Calculated properties

Calculations on TaW3Mo4Ru4Pt4 [Immm, No. 71] with r2SCAN+SOC (remark: doubtful: it includes the strain energy of another functional's geometry) yield an E_mix (ref. WMoRuPt and TaMoRuPt, both Pmmm) of -4.047 meV atom⁻¹.